crystal; symmetry; method; remark; result
TiV2Cl6; C2/m, #12; r2SCAN+U+rVV10; -; "unit cell volume 396.0 Å³; number of formula units Z 2"
MgCuGa5; P4/mmm; r2SCAN; -; "unit cell volume (Z = 1) 119.1 Å³; volume per atom 17.01 Å³"
ordered In0.5Ga0.5Se; R3m, #160; optB88-vdW; -; unit cell volume (hexagonal axes, 12 atoms) 338.0 Å³
BaNi2As4; Immm, #71; r2SCAN; -; "unit cell volume 294.7 Å³; number of atoms in the cell 14; volume per atom 21.05 Å³"
In2PTe; P4/mmm, #123; PET-OMAD-S (machine-learned potential); -; "unit cell volume 99.34 Å³; number of formula units Z 1"
CaPtSn3; I4mm; r2SCAN; -; "unit cell volume 255.6 Å³; number of atoms in the cell 10"
HgCd4S5; R3m, #160; Stillinger-Weber (force field); -; "unit cell volume (hexagonal axes) 746.8 Å³; number of formula units Z 3; volume per atom 24.89 Å³"
Hg2In8SnSe3S13; R3m, #160; r2SCAN+rVV10; -; "unit cell volume (hexagonal axes, 81 atoms) 1922 Å³; volume per atom 23.73 Å³"
Fe3Al2Pb; P-6m2, #187; HSE06; -; unit cell volume (6 atoms) 104.4 Å³
AuCu3-type YPd3; -; r2SCAN+SOC; -; unit cell volume (Z = 1) 68.66 Å³
Sn2Sc2SeTe4; Cm; PBE; -; unit cell volume (Z = 2) 562.4 Å³
PtPd3Mn4; I4/mmm; SevenNet-0 (machine-learned potential); doubtful: it relaxed to a cell whose proportions differ from the given one's by over 8%; unit cell volume (16 atoms) 244.2 Å³
TcCd11As24; C222, #21; r2SCAN+rVV10; -; "unit cell volume 1772 Å³; number of formula units Z 2; volume per atom 24.61 Å³"
Ga2Sc3N5; R3m, #160; MACE-MPA-0 (machine-learned potential); -; "unit cell volume (hexagonal axes) 406.2 Å³; number of formula units Z 3; volume per atom 13.54 Å³"
epsilon-nickel nitride; -; r2SCAN; -; unit cell volume (8 atoms) 76.80 Å³
hexagonal potassium hexafluorosilicate; P63mc, #186; r2SCAN; -; "unit cell volume 247.9 Å³; number of formula units Z 2"